First-principles data

Task: estimate the r2SCAN+rVV10 result for the 119Sn Mössbauer spectrum of Eu2SnBr6 (space group R-3m).
Answer: Sn Mössbauer isomer shift with respect to CaSnO3 or SnO2 4.26 mm/s, Sn quadrupole splitting -0.16 mm/s, principal EFG component Vzz at the Sn site 1.89 ×10²¹ V/m² and tin electric field gradient (EFG) asymmetry parameter 0.00

Q: What does r2SCAN+rVV10 give for the 119Sn Mössbauer spectrum of cubic antiperovskite Ba3SnO?
A: The Sn Mössbauer isomer shift with respect to CaSnO3 or SnO2 is 1.83 mm/s and the Sn quadrupole splitting is 0.00 mm/s.

Task: estimate the r2SCAN+rVV10 result for the 119Sn Mössbauer spectrum of Ba2RhSn (space group R3m).
Answer: Sn Mössbauer isomer shift with respect to CaSnO3 or SnO2 1.92 mm/s

Q: What does r2SCAN+rVV10 give for the 119Sn Mössbauer spectrum of La4SnAs2S (space group P2/m)?
A: The Sn Mössbauer isomer shift with respect to CaSnO3 or SnO2 is 2.09 mm/s, the Sn quadrupole splitting is -0.51 mm/s, the principal EFG component Vzz at the Sn site is 6.12 ×10²¹ V/m² and the tin electric field gradient (EFG) asymmetry parameter is 0.24.

Task: estimate the r2SCAN+rVV10 result for the 119Sn Mössbauer spectrum of Tl2SnTe5 (space group I4/mcm).
Answer: Sn Mössbauer isomer shift with respect to CaSnO3 or SnO2 1.95 mm/s, Sn quadrupole splitting 0.25 mm/s, principal EFG component Vzz at the Sn site -3.01 ×10²¹ V/m² and tin electric field gradient (EFG) asymmetry parameter 0.00

Q: What does DFT (r2SCAN) give for the 119Sn Mössbauer spectrum of Sc6SnP2Se3 (space group C2/m)?
A: The Sn Mössbauer isomer shift with respect to CaSnO3 or SnO2 is 1.98 mm/s, the Sn quadrupole splitting is -0.57 mm/s, the principal EFG component Vzz at the Sn site is 6.70 ×10²¹ V/m² and the tin electric field gradient (EFG) asymmetry parameter is 0.41.

Q: What does DFT (r2SCAN) give for the 119Sn Mössbauer spectrum of Tl2SnO3 (space group Pnma)?
A: The Sn Mössbauer isomer shift with respect to CaSnO3 or SnO2 is 0.30 mm/s, the Sn quadrupole splitting is -0.75 mm/s, the principal EFG component Vzz at the Sn site is 8.83 ×10²¹ V/m² and the tin electric field gradient (EFG) asymmetry parameter is 0.36.

Q: What does DFT (r2SCAN) give for the 119Sn Mössbauer spectrum of Bi2FeSnO6 (space group P2_1/c)?
A: The Sn Mössbauer isomer shift with respect to CaSnO3 or SnO2 is 0.25 mm/s, the Sn quadrupole splitting is -0.28 mm/s, the principal EFG component Vzz at the Sn site is 3.24 ×10²¹ V/m² and the tin electric field gradient (EFG) asymmetry parameter is 0.49.